| crystal | symmetry | case | method | HSE06 zero-point energy [meV/atom] | vibrational contribution to the entropy at T = 298 K at the HSE06 level [J/(mol K)] | harmonic vibrational specific heat Cv at T = 298 K calculated with HSE06 [J/(mol K)] | average vibrational frequency of oxygen atoms with the HSE06 hybrid functional [1/cm] | HSE06 mean force constant of O [N/m] |
|---|---|---|---|---|---|---|---|---|
| Li3O2 | P63/mmc | element: O | harmonic phonons in HSE06 (as a correction to r2SCAN's, with PBEsol's Born charges) | 72.1 | 77.0 | 92.5 | 335 | 123 |